[r2SCAN] Pd7Hg (space group Fm-3m): unit cell volume = 496.3 Å³, number of atoms in the cell = 32
[PBEsol] L12 FePd3: unit-cell volume (4 atoms) = 56.06 Å³
[PBEsol] TiTa4Mo5 (space group P4/mmm): cell volume = 161.2 Å³, number of formula units Z = 1
[r2SCAN+D3(BJ)] wurtzite cadmium(II) selenide: unit cell volume (4 atoms) = 113.9 Å³
[PBEsol] Pt3B2 (space group R-3c): unit cell volume (hexagonal axes, Z = 6) = 361.8 Å³
[r2SCAN] ordered Sn0.25Ge0.75Pb2 (space group P3m1): unit cell volume (12 atoms) = 436.0 Å³
[r2SCAN] LaYPt2In (space group P42/mnm): cell volume V (20 atoms) = 467.4 Å³
[SevenNet-l3i5 (machine-learned potential)] GaAl2InSb3As (space group Pm): unit cell volume = 240.1 Å³, number of formula units Z = 1, volume per atom = 30.02 Å³
[r2SCAN] Cu2Mg2Ca (space group Cmc2_1): volume of the unit cell = 412.0 Å³, number of atoms in the cell = 20, volume per atom = 20.60 Å³
[Stillinger-Weber (force field)] HgZn7S8 (space group Pm): cell volume = 327.5 Å³, number of formula units Z = 1, volume per atom = 20.47 Å³
[rVV10] SnGe5C2 (space group Cmm2): unit cell volume (16 atoms) = 313.1 Å³, volume per atom = 19.57 Å³
[MACE-MPA-0 (machine-learned potential)] Fe2CaP2 (space group I4/mmm) (remark: doubtful: it relaxed to a cell whose proportions differ from the given one's by over 8%): volume of the conventional unit cell (Z = 2) = 147.8 Å³
[r2SCAN] Zn17RuScLa17Si18 (space group Cm): cell volume V (Z = 2) = 2414 Å³
[r2SCAN] Hf2ScSb (space group I-4): unit cell volume = 725.8 Å³, number of atoms in the cell = 32
[PET-MAD-S 1.6 (machine-learned potential)] MgZrPd2 (space group Cmmm) (remark: doubtful: it relaxed to a cell whose proportions differ from the given one's by over 8%): cell volume (Z = 4) = 283.2 Å³
[HSE06] 3C-carborundum: unit cell volume = 82.24 Å³, number of atoms in the cell = 8
[PET-MAD (a learned potential that was trained on r2SCAN), at its own relaxed structure and not DFT's] MgAl2O4 spinel (space group Fd-3m): cell volume = 527.0 Å³, number of formula units Z = 8
[r2SCAN+rVV10] TaI4Br (space group P-1): unit cell volume = 450.6 Å³, number of atoms in the cell = 12
[LAK] BaCrO4 (space group Pnma): unit cell volume (24 atoms) = 376.1 Å³, volume per atom = 15.67 Å³
[r2SCAN] Cu12Ni5Ca2 (space group R-3m): unit-cell volume (hexagonal axes) = 744.4 Å³, number of atoms in the cell = 57, volume per atom = 13.06 Å³
[SCAN] NiMg (space group P4/mmm): conventional cell volume (2 atoms) = 26.78 Å³, volume per atom = 13.39 Å³
[r2SCAN] PtNiCrV (space group Pmmm): unit-cell volume (4 atoms) = 52.16 Å³, volume per atom = 13.04 Å³
[r2SCAN] MgAuGa (space group Pnma): unit-cell volume (Z = 4) = 216.4 Å³
[rev-vdW-DF2] ULi4O5 (space group I4/m): volume of the unit cell = 199.8 Å³, number of atoms in the cell = 20
[PET-OMat-S (machine-learned potential)] CoBC (space group P-6m2): unit-cell volume (3 atoms) = 23.09 Å³
[r2SCAN+rVV10] AlZn3La (space group I4mm): unit cell volume = 195.2 Å³, number of formula units Z = 2, volume per atom = 19.52 Å³
[PBEsol] trigonal trimagnesium dibismuthide: unit cell volume (Z = 1) = 137.7 Å³
[r2SCAN+rVV10] Ge2Bi2S5 (space group P-3m1): cell volume (9 atoms) = 208.9 Å³, volume per atom = 23.21 Å³
[r2SCAN] LiLuPt3Be13 (space group Imm2): conventional cell volume (108 atoms) = 1081 Å³
[r2SCAN] Mn3Co3Ni2 (space group Immm) (remark: doubtful): unit cell volume (16 atoms) = 187.0 Å³
[r2SCAN+SOC] CsCl-type SiRu: unit-cell volume (Z = 1) = 24.72 Å³
[PBE] Mo2BaAs2 (space group I4/mmm): unit cell volume = 224.3 Å³, number of formula units Z = 2